Simulation summary

[HSE06 + spin-orbit coupling] Cs2PdC2 [P-3m1], p-type conduction: peak thermoelectric power factor per relaxation time at 300 K = 44 ×10¹⁰ W/(m K² s), peak thermoelectric power factor per relaxation time at 600 K = 85 ×10¹⁰ W/(m K² s), peak thermoelectric power factor per relaxation time at 900 K = 110 ×10¹⁰ W/(m K² s)
[HSE06 + spin-orbit coupling] stannite Ag2CdSnS4, p-type conduction: (PF/τ)_max (300 K, abs(S) ≥ 100 μV/K) = 10 ×10¹⁰ W/(m K² s)
[HSE06 hybrid DFT] DyBi2O4Cl [P4/mmm], p-type conduction: peak thermoelectric power factor per relaxation time at 300 K = 10 ×10¹⁰ W/(m K² s), peak thermoelectric power factor per relaxation time at 600 K = 32 ×10¹⁰ W/(m K² s), peak thermoelectric power factor per relaxation time at 900 K = 50 ×10¹⁰ W/(m K² s)
[HSE06 + spin-orbit coupling] BaMg3Sn2 [C2/m], conduction electrons: peak thermoelectric power factor per relaxation time at 300 K = 0.76 ×10¹⁰ W/(m K² s), peak thermoelectric power factor per relaxation time at 600 K = 0.89 ×10¹⁰ W/(m K² s), peak thermoelectric power factor per relaxation time at 900 K = 0.92 ×10¹⁰ W/(m K² s)
[r2SCAN + spin-orbit coupling] LaSc3S6 [P2_1/m], conduction electrons (remark: The undoped crystal's own electrons and holes change the coefficient by 10 μV/K or more up to 10¹⁸ per cm³ at 900 K, and the second set's often at heavier doping and lower temperature too. Those values hang on the gap, and on giving electrons and holes the same relaxation time. r2SCAN usually makes a gap too narrow. HSE06 gives these bands a gap of 1.45 eV): peak thermoelectric power factor per relaxation time at 300 K = 4.1 ×10¹⁰ W/(m K² s), peak thermoelectric power factor per relaxation time at 600 K = 9.4 ×10¹⁰ W/(m K² s), peak thermoelectric power factor per relaxation time at 900 K = 14 ×10¹⁰ W/(m K² s)
[HSE06 + spin-orbit coupling] orthorhombic Ga2Se3 [Imm2], electrons: (PF/τ)_max (300 K, abs(S) ≥ 100 μV/K) = 1.7 ×10¹⁰ W/(m K² s), (PF/τ)_max (600 K, abs(S) ≥ 100 μV/K) = 15 ×10¹⁰ W/(m K² s)
[r2SCAN + spin-orbit coupling] SrCaMgP2 [Cmc2_1], p-type conduction: (PF/τ)_max (300 K, abs(S) ≥ 100 μV/K) = 4.2 ×10¹⁰ W/(m K² s), (PF/τ)_max (600 K, abs(S) ≥ 100 μV/K) = 15 ×10¹⁰ W/(m K² s)
[r2SCAN + spin-orbit coupling] AgBiSeS [P6_3mc], p-type conduction (remark: The undoped crystal's own electrons and holes change the coefficient by 10 μV/K or more up to 10¹⁹ per cm³ at 600 K and up to 10²⁰ at 900 K, and the second set's often at heavier doping and lower temperature too. Those values, of which some even have their sign reversed, hang on the gap, and on giving electrons and holes the same relaxation time. r2SCAN usually makes a gap too narrow. HSE06 gives these bands a gap of 0.85 eV): peak thermoelectric power factor per relaxation time at 300 K = 35 ×10¹⁰ W/(m K² s), peak thermoelectric power factor per relaxation time at 600 K = 70 ×10¹⁰ W/(m K² s), peak thermoelectric power factor per relaxation time at 900 K = 88 ×10¹⁰ W/(m K² s)
[HSE06 + spin-orbit coupling] BaAl4O7 [Pnma], p-type conduction (remark: The holes are so heavy that they may hop rather than move in bands, which the calculation assumes): peak thermoelectric power factor per relaxation time at 600 K = 12 ×10¹⁰ W/(m K² s), peak thermoelectric power factor per relaxation time at 900 K = 13 ×10¹⁰ W/(m K² s)
[r2SCAN + spin-orbit coupling] Ag3AsS3 [R3c], electrons: (PF/τ)_max (300 K, abs(S) ≥ 100 μV/K) = 16 ×10¹⁰ W/(m K² s)
[r2SCAN + spin-orbit coupling] CdPdF6 [R-3], p-type conduction (remark: The holes are so heavy that they may hop rather than move in bands, which the calculation assumes): peak thermoelectric power factor per relaxation time at 300 K = 16 ×10¹⁰ W/(m K² s), peak thermoelectric power factor per relaxation time at 600 K = 14 ×10¹⁰ W/(m K² s), peak thermoelectric power factor per relaxation time at 900 K = 13 ×10¹⁰ W/(m K² s)
[r2SCAN + spin-orbit coupling] Sr3LaP3 [P2_13], p-type conduction: peak thermoelectric power factor per relaxation time at 300 K = 6.5 ×10¹⁰ W/(m K² s), peak thermoelectric power factor per relaxation time at 600 K = 16 ×10¹⁰ W/(m K² s), peak thermoelectric power factor per relaxation time at 900 K = 21 ×10¹⁰ W/(m K² s)